First-principles data

* HfCu2Al (P4mm): PET-OMat-S (machine-learned potential) unit cell volume 60.29 Å³, number of atoms in the cell 4, volume per atom 15.07 Å³
* Cd2Mn3O8 (C2/m): r2SCAN+rVV10 unit cell volume (Z = 2) 288.3 Å³, volume per atom 11.09 Å³
* Ca(SH)Br (P6_3mc): r2SCAN+rVV10 volume of the conventional unit cell 194.9 Å³, number of atoms in the cell 8
* Rh3Ni7 (C2/m): GGA-PBEsol volume of the unit cell 229.5 Å³, number of formula units Z 2